Computed values

With r2SCAN with spin–orbit coupling, we obtain for Cu₂SiS₃ (Imm2) (remark: The undoped crystal's own electrons and holes change the coefficient by 10 μV/K or more up to 10¹⁹ per cm³ at 600 K and up to 10²⁰ at 900 K, and the second set's often at heavier doping and lower temperature too. Those values, of which some even have their sign reversed, hang on the gap, and on giving electrons and holes the same relaxation time. r2SCAN usually makes a gap too narrow. HSE06 gives these bands a gap of 1.14 eV) an undoped Seebeck coefficient α at 300 K (scattering rate ∝ DOS) of -565 uV/K, an undoped Seebeck coefficient α at 600 K (scattering rate ∝ DOS) of -296 uV/K and an undoped Seebeck coefficient α at 900 K (scattering rate ∝ DOS) of -218 uV/K.
With r2SCAN+U, we obtain for Ba₃MnSn₂O₉ (P3̄m1) (evaluated at temperature T = 300 K) a lattice thermal conductivity (κl) along [100] of 6.8 W/(m K), a lattice thermal conductivity κl in the b direction of 6.8 W/(m K) and a c-axis lattice thermal conductivity of 6.8 W/(m K).
Calculations on Sr₃Fe₂CmO₈ (Amm2) with DFT-HSE06 yield a computed band-gap energy of 1.01 eV.
With r2SCAN+rVV10, we obtain for Bi₂PtO₆ (P312) a density ρ of 9.47 g/cm^3, an energy above the convex hull of competing phases of 63 meV atom⁻¹ and a crystal binding energy relative to isolated atoms of 4.14 eV per atom.